Simulation summary

LaRuIrB2 (I-4m2)
functional: DFT (PBEsol)
conventional cell volume (Z = 2): 153.4 Å³

Ni2LuSi2 (No. 139)
functional: DFT (PBEsol)
conventional cell volume (10 atoms): 141.1 Å³
volume per atom: 14.11 Å³

Rh3Zn2Bi (P-3m1)
functional: PET-OMAD-S (machine-learned potential)
conventional cell volume: 89.67 Å³
number of atoms in the cell: 6

CdCu6Li (No. 123)
functional: DFT (PBEsol)
conventional cell volume: 98.46 Å³
number of formula units Z: 1

CoOsV6 (No. 200)
functional: SevenNet-l3i5 (machine-learned potential)
conventional cell volume: 104.8 Å³
number of atoms in the cell: 8
volume per atom: 13.10 Å³

Ca16LaMo15O48 (P1)
functional: r²SCAN+U
conventional cell volume (80 atoms): 977.6 Å³

Nb2Al2SrBaO10 (No. 5)
functional: DFT (PBEsol)
conventional cell volume: 435.7 Å³
number of atoms in the cell: 32

Zn2Cd3Se5 (No. 160)
functional: SevenNet-0 (machine-learned potential)
conventional cell volume (hexagonal axes): 820.6 Å³
number of formula units Z: 3